Simulation summary

tetragonal Ga2Cu2PdIrTi2 (space group P-4m2) by r²SCAN -> E_above_hull 68 meV/atom, energy of cohesion 4.78 eV per atom, density of states at the Fermi level 0.53 per eV per atom, γ_bare 10.00 mJ/(mol K²), density 9.76 g/cm3, E_form (SOC) -0.520 eV per atom
SrPa2Cl11 (space group I4/mcm) by r²SCAN+rVV10 -> E_above_hull 88 meV/atom, energy of cohesion 4.44 eV per atom, density of states at the Fermi level 0.80 per eV per atom, γ_bare 26.3 mJ/(mol K²), density 3.36 g/cm3, E_form (SOC) -2.293 eV per atom